Computed values

With GGA-PBEsol, we obtain for CrB-type niobium monoboride (uniaxial strain ε = -0.5% along [010]) (remark: without LO-TO splitting) an ω_max(Γ) of 618 cm^-1.

With r²SCAN+U, we obtain for K2AgFeF6 (space group Fm-3m) a stabilisation energy of the polar phase relative to the non-polar reference of 0.0 meV atom⁻¹ and a polarization switching barrier of 0.0 meV atom⁻¹.

Calculations on Zn2F5 (space group Immm) with r²SCAN+rVV10 (remark: the magnetic order is undecided) yield a site magnetic moment (max.) of 0.13 Bohr magnetons, a saturation magnetic polarisation Js of 0.08 T, an absolute value of the spin polarization at EF of 21 % and a FM stabilisation energy against the most favourable competing order of 3 meV per magnetic atom.

With DFT-LDA, we obtain for ilmenite-type magnesium metagermanate (space group R-3) (at 12 GPa) an orientationally averaged effective hole mass (harmonic average) of 1.939 m0.

Calculations on Cu3TaTe4 (space group P-43m) with GGA-PBE yield a density ρ of 6.74 g/cm^3, a formation energy with respect to competing phases of -83 meV atom⁻¹ and an E_coh of 3.81 eV/atom.

Calculations on Ti2CuAl (space group P4/mmm) with GGA-PBEsol (remark: doubtful) yield a ⟨vF⟩ of 2.544 10⁵ m/s.

Calculations on NiSi2 (nickel disilicide) (space group Fm-3m) with PET-OMAD-S (machine-learned potential) yield a lowest zone-centre optic mode frequency (negative when imaginary) of 312.6 cm^-1.

Calculations on Cd2ZnTe3 (space group Imm2) with GGA-PBEsol yield a cell parameter a of 4.478 angstrom, a b-axis length of 13.46 angstrom and a c-axis length of 6.367 angstrom.